First-principles data

## fcc elemental ruthenium
PBEsol results
unit-cell volume (4 atoms): 54.10 Å³

## mercury(II) selenide [P4, #75]
r2SCAN results
unit cell volume (Z = 8): 693.6 Å³
volume per atom: 43.35 Å³

## Ba4Cu3Ge20 clathrate
PBE0 results
cell volume V: 1227 Å³
number of formula units Z: 2
volume per atom: 22.73 Å³

## ilmenite magnesium titanium trioxide
SevenNet-0 (machine-learned potential) results
unit cell volume (hexagonal axes, 30 atoms): 316.4 Å³
volume per atom: 10.55 Å³

## GaAlP2 (gallium aluminum phosphide) [P3m1, #156]
PET-OMat-S+D3(BJ) (machine-learned potential) results
conventional cell volume: 242.8 Å³
number of formula units Z: 3
volume per atom: 20.23 Å³

## Ba2CaCl6 [P-62m]
PBEsol results
unit cell volume: 230.3 Å³
number of atoms in the cell: 9
volume per atom: 25.59 Å³

## InGa2BP4 [R3m, #160]
HISS results
cell volume V (hexagonal axes, Z = 3): 457.5 Å³

## Mo3Se4Te2 [Cm, #8]
vdW-DF2 results
volume of the conventional unit cell (Z = 2): 457.9 Å³

## C14H24AuKN2O6S2 [P-1, #2]
r2SCAN+rVV10 results
unit cell volume (Z = 1): 509.0 Å³

## SnSiO4 [Imm2, #44]
rigid-ion Morse (force field) results
conventional cell volume: 559.3 Å³
number of atoms in the cell: 24
volume per atom: 23.30 Å³

## C4H4TlI3N2 [P-1, #2]
SevenNet-0+D3(BJ) (machine-learned potential) results
cell volume: 528.8 Å³
number of formula units Z: 2

## GaTe [P63mc]
PBE+D3(BJ) results
unit-cell volume: 478.1 Å³
number of formula units Z: 8

## La2CuSi (lanthanum copper silicide) [Fm-3m, #225]
optB88-vdW results
cell volume (Z = 4): 400.3 Å³
volume per atom: 25.02 Å³

## lithium hexafluoroarsenate(V) [R-3, #148]
r2SCAN results
cell volume (hexagonal axes): 276.7 Å³
number of formula units Z: 3
volume per atom: 11.53 Å³

## InAl3P3Sb [P3m1, #156]
rev-vdW-DF2 results
unit cell volume: 194.5 Å³
number of formula units Z: 1

## intermetallic Ru4IrCu3Al8 [Amm2, #38]
r2SCAN results
volume of the unit cell (32 atoms): 421.6 Å³
volume per atom: 13.17 Å³

## Pb3(AsO4)Br3 [R3m]
r2SCAN+rVV10 results
unit cell volume (hexagonal axes): 854.7 Å³
number of atoms in the cell: 33
volume per atom: 25.90 Å³

## Mn3SnN antiperovskite
r2SCAN results
unit cell volume: 68.25 Å³
number of formula units Z: 1

## rock-salt LuBi [Fm-3m]
PBEsol results
conventional cell volume: 230.5 Å³
number of atoms in the cell: 8

## scandium orthotantalate [Cmmm, #65]
PBEsol results
volume of the conventional unit cell (Z = 2): 142.0 Å³

## Cd5HgS4Se2 [C2, #5]
r2SCAN+D3(BJ) results
unit cell volume (24 atoms): 539.2 Å³

## GdLu2Co6 [P-1]
r2SCAN results
unit-cell volume: 272.3 Å³
number of atoms in the cell: 18
volume per atom: 15.13 Å³

## platinum
revPBE results
unit cell volume: 62.94 Å³
number of atoms in the cell: 4

## KIrTeO6 [Imma, #74]
r2SCAN results
unit-cell volume (36 atoms): 509.8 Å³

## PbGeTeSe [R3m, #160]
PBE results
volume of the conventional unit cell (hexagonal axes): 353.3 Å³
number of formula units Z: 3
volume per atom: 29.44 Å³

## intermetallic TiAg [Pm-3m, #221]
SevenNet-0 (machine-learned potential) results
unit-cell volume: 35.62 Å³
number of formula units Z: 1

## K4H4TeSSe2 [Cm, #8]
optPBE-vdW results
cell volume (Z = 2): 645.7 Å³
volume per atom: 26.90 Å³

## Al3P2As [P3m1, #156]
r2SCAN+D3(BJ) results
unit cell volume (6 atoms): 126.2 Å³

## CuBO2 [I-42d]
PBEsol results
unit cell volume (16 atoms): 127.7 Å³
volume per atom: 7.979 Å³

## Rb2LiAsF6 [Fm-3m, #225]
HSE06 results
volume of the unit cell: 600.1 Å³
number of atoms in the cell: 40

## intermetallic WCu2Zn [P4/mmm, #123]
PET-OMat-S (machine-learned potential) results
conventional cell volume (Z = 1): 53.76 Å³

## TiNbWRu3 [P4mm]
TM results
volume of the conventional unit cell (6 atoms): 89.75 Å³